At the r2SCAN level, Y3MgAl (P42nm) (wavelength: 555, thickness: 200) shows a minimum plasma frequency over polarization directions of 0.91 eV, a plasma frequency anisotropy ωp,mid/ωp,max along the principal axes of 0.65, a reflectance (555 nm) of 46 %, a localised surface plasmon Q factor (−ε1/ε2) for 555 nm light of 0.11, a lightness index L* of 74.2 and a CIELAB red–green component of 3.

According to r2SCAN, Ti8Li5O16 (P-42m, #111) (wavelength: 555, thickness: 200) has a minimum plasma frequency over polarization directions of 0.76 eV, a plasma frequency anisotropy ωp,mid/ωp,max along the principal axes of 1, a spectral width of the transparent region above the lowest plasmon frequency of 1.99 eV, a reflectance (555 nm) of 13 %, a localised surface plasmon Q factor (−ε1/ε2) for 555 nm light of 0.00 and a lightness index L* of 44.

According to r2SCAN, TiZrSc3N5 (R3m, #160) has a minimum plasma frequency over polarization directions of 3.36 eV, a plasma frequency anisotropy ωp,mid/ωp,max along the principal axes of 1, a solar absorption efficiency of a flat surface of 47 %, a luminous transmittance in daylight (200 nm film) of 4 %, a localised surface plasmon Q factor (−ε1/ε2) for 555 nm light of 0.00 and a reflectance (555 nm) of 12 %.